3R-CuRhO2 (temperature: 600, bands: hse06, carriers: holes, doping: 19) was studied in AMSET without the carriers' screening of phonons (r²SCAN's bands fitted to HSE06's, with spin-orbit coupling), where its p-type Seebeck coefficient S (10¹⁹ cm⁻³, 600 K, AMSET) equals 593 μV K⁻¹.